BiAlO3 (P21/c) by r2SCAN+rVV10 -> formation energy from the elements -2.29 eV per atom